RuGa2 in Fddd, Al on Ga's site, in the growth that favours it most by r²SCAN with HSE06 band edges => formation energy with Fermi level in mid gap 0.00 eV
AuAlTe<sub>2</sub> in P4<sub>2</sub>/m, missing gold atom (v<sub>Au</sub>), growth conditions giving the lowest defect formation energy by r²SCAN+rVV10 with HSE06 band edges => formation energy with Fermi level in mid gap 0.38 eV
barium orthotitanate in P2<sub>1</sub>/c, missing titanium atom (v<sub>Ti</sub>), growth conditions giving the lowest defect formation energy by r²SCAN with HSE06 band edges (remark: further charges may be stable) => formation energy with Fermi level in mid gap 1.96 eV
antifluorite dicalcium germanide, calcium self-interstitial (Ca<sub>i</sub>), growth conditions giving the lowest defect formation energy by r²SCAN with HSE06 band edges (remark: further charges may be stable) => formation energy with Fermi level in mid gap -0.20 eV
BaAg2SnSe4 in I222, Ba vacancy, in the growth that favours it most by r²SCAN+rVV10 with HSE06 band edges => formation energy with Fermi level in mid gap -0.29 eV
Ca<sub>2</sub>Al<sub>2</sub>Sn<sub>2</sub>O<sub>9</sub> in Pbcn, missing tin atom (v<sub>Sn</sub>), growth conditions giving the lowest defect formation energy by r²SCAN with HSE06 band edges => formation energy with Fermi level in mid gap 7.15 eV
Y2ZnS4 in Pnma, Y on Zn's site, in the growth that favours it most by r²SCAN with HSE06 band edges => formation energy with Fermi level in mid gap 0.60 eV
zircon-type YAsO4 in I41/amd, N on O's site, in the growth that favours it most by r²SCAN with HSE06 band edges => formation energy with Fermi level in mid gap 3.38 eV
ordered MgTe<sub>0.25</sub>Se<sub>0.75</sub> in R3m, selenium self-interstitial (Se<sub>i</sub>), growth conditions giving the lowest defect formation energy by r²SCAN+rVV10 with HSE06 band edges (remark: further charges may be stable) => formation energy with Fermi level in mid gap 2.19 eV
CsLiCN<sub>2</sub> in P2/c, lithium self-interstitial (Li<sub>i</sub>), growth conditions giving the lowest defect formation energy by r²SCAN with HSE06 band edges => formation energy with Fermi level in mid gap 1.14 eV
La3CuGeS7 in P63, Mg on La's site, in the growth that favours it most by r²SCAN with HSE06 band edges (remark: further charges may be stable) => formation energy with Fermi level in mid gap 0.96 eV
alpha-SnSe in Pnma, Tm on Sn's site, in the growth that favours it most by r²SCAN+rVV10 with HSE06 band edges (remark: further charges may be stable) => formation energy with Fermi level in mid gap 1.04 eV